Simulation summary

Formula, Symmetry, System, Theory, Remark, Result
Ca2Ge3O8, C2/m, "O vacancy, Wyckoff 8j, x = 0.1, y = 0.22, z = 0.89", DD-RSH-CAM, further charges may be stable, (2+/0) defect level above the top of the valence band 4.29 eV; (2+/0) defect level below the bottom of the conduction band 2.57 eV
BaGe2As2, P42mc, Te-on-As substitution, HSE06, -, (+/0) defect level above the top of the valence band 0.69 eV; (+/0) defect level below the bottom of the conduction band 0.01 eV
Ba3Sc4O9, R-3m, "Zr on Sc's site, site 6c at 0 0 0.16", HSE06, -, (+/0) defect level above the top of the valence band 4.41 eV; (+/0) defect level below the bottom of the conduction band 0.55 eV; (0/−) defect level above the top of the valence band 4.69 eV; (0/−) defect level below the bottom of the conduction band 0.26 eV
cubic diamond (C), -, interstitial Mg atom, DD-RSH-CAM, further charges may be stable, (2+/+) defect level above the top of the valence band 2.50 eV; (2+/+) defect level below the bottom of the conduction band 3.08 eV; (+/0) defect level above the top of the valence band 3.25 eV; (+/0) defect level below the bottom of the conduction band 2.32 eV
La3CoWO6S3, P63/m, interstitial H, r2SCAN with HSE06 band edges, further charges may be stable, (+/−) defect level above the top of the valence band 1.43 eV; (+/−) defect level below the bottom of the conduction band 0.55 eV
HoAsO4, I41/amd, Ho vacancy, r2SCAN with HSE06 band edges, further charges may be stable; 4f levels left out, (+/−) defect level above the top of the valence band 1.44 eV; (+/−) defect level below the bottom of the conduction band 4.63 eV; (2−/3−) defect level above the top of the valence band 2.45 eV; (2−/3−) defect level below the bottom of the conduction band 3.62 eV
BiSnBS4, P21, Sb-on-Sn substitution, HSE06, -, (+/−) defect level above the top of the valence band 1.50 eV; (+/−) defect level below the bottom of the conduction band 0.56 eV
Ba2SrAs4, Fdd2, "Si-on-As substitution, Wyckoff 16b, (x, y, z) = (0.08, 0, 0.01)", r2SCAN+rVV10 with HSE06 band edges, -, (+/0) defect level above the top of the valence band 0.29 eV; (+/0) defect level below the bottom of the conduction band 0.89 eV; (0/−) defect level above the top of the valence band 0.75 eV; (0/−) defect level below the bottom of the conduction band 0.43 eV
chalcopyrite AgGaSe2, I-42d, Tm on Ag's site, HSE06, further charges may be stable; 4f levels left out, (2+/+) defect level above the top of the valence band 1.38 eV; (2+/+) defect level below the bottom of the conduction band 0.06 eV; (+/0) defect level above the top of the valence band 1.42 eV; (+/0) defect level below the bottom of the conduction band 0.01 eV
Mg6Se5S, C2/m, "F-on-Se substitution, 4g site at (0, 0.33, 0)", r2SCAN with HSE06 band edges, -, (+/0) defect level above the top of the valence band 2.76 eV; (+/0) defect level below the bottom of the conduction band 0.01 eV
Ag2MgGeO4, I-4, Ag antisite on the Mg site, HSE06, -, (0/−) defect level above the top of the valence band 1.21 eV; (0/−) defect level below the bottom of the conduction band 0.77 eV
Ba2BiInSe5, Cmc21, interstitial H, r2SCAN+rVV10 with HSE06 band edges, -, (+/−) defect level above the top of the valence band 1.39 eV; (+/−) defect level below the bottom of the conduction band 0.39 eV
Be2SnGeP4, I-4, Sn vacancy, HSE06, -, (2+/+) defect level above the top of the valence band 0.06 eV; (2+/+) defect level below the bottom of the conduction band 1.57 eV; (+/0) defect level above the top of the valence band 0.52 eV; (+/0) defect level below the bottom of the conduction band 1.11 eV
ZB InP, -, O-on-P substitution adjacent to a P antisite on the In site, HSE06, -, (3+/+) defect level above the top of the valence band 0.21 eV; (3+/+) defect level below the bottom of the conduction band 1.14 eV
tetragonal scheelite BiVO4, -, Pb-on-Bi substitution, r2SCAN with HSE06 band edges, -, (+/−) defect level above the top of the valence band 0.92 eV; (+/−) defect level below the bottom of the conduction band 2.37 eV
wurtzite AlN, P63mc, Mg-on-Al substitution adjacent to a Zr-on-Al substitution, PBE0, -, (+/0) defect level above the top of the valence band 0.59 eV; (0/−) defect level above the top of the valence band 5.43 eV
CdBeSe2, Pna21, Li-on-Cd substitution, r2SCAN with HSE06 band edges, further charges may be stable, (0/−) defect level above the top of the valence band 0.29 eV; (0/−) defect level below the bottom of the conduction band 2.52 eV
Al5C3N, P63/mmc, N vacancy, r2SCAN with HSE06 band edges, further charges may be stable, (+/0) defect level above the top of the valence band 2.30 eV; (+/0) defect level below the bottom of the conduction band 0.02 eV
hexagonal La2O3, -, lanthanum–oxygen divacancy, HSE06, the host may rearrange around v_La–v_O(+2); a lower state of v_La–v_O(+2) may be missing; the host may rearrange around v_La–v_O(+1), (2+/+) defect level above the top of the valence band 0.99 eV; (2+/+) defect level below the bottom of the conduction band 4.31 eV
monoclinic ZrO2, -, La-on-Zr substitution adjacent to a N-on-O substitution, r2SCAN, -, (3+/+) defect level above the top of the valence band 0.83 eV; (+/0) defect level above the top of the valence band 1.41 eV; (0/2−) defect level above the top of the valence band 1.51 eV
LiBaAs, P-6m2, interstitial Li, HSE06, further charges may be stable, (+/0) defect level above the top of the valence band 0.95 eV; (+/0) defect level below the bottom of the conduction band 0.27 eV
Ba3Ti2O7, Fmm2, "Ba vacancy, Wyckoff 8c, x = 0, y = 0.18, z = 0.0", r2SCAN with HSE06 band edges, further charges may be stable, (0/−) defect level above the top of the valence band 0.64 eV; (0/−) defect level below the bottom of the conduction band 3.23 eV; (−/2−) defect level above the top of the valence band 0.74 eV; (−/2−) defect level below the bottom of the conduction band 3.13 eV
C18H6F6N2O4, P21/c, N vacancy, r2SCAN+rVV10 with HSE06 band edges, -, (+/0) defect level above the top of the valence band 0.26 eV; (+/0) defect level below the bottom of the conduction band 3.13 eV; (0/−) defect level above the top of the valence band 2.56 eV; (0/−) defect level below the bottom of the conduction band 0.83 eV
Sr2InTaO6, C2/m, Ta vacancy, HSE06, -, (+/−) defect level above the top of the valence band 1.63 eV; (+/−) defect level below the bottom of the conduction band 4.09 eV; (−/3−) defect level above the top of the valence band 2.26 eV; (−/3−) defect level below the bottom of the conduction band 3.46 eV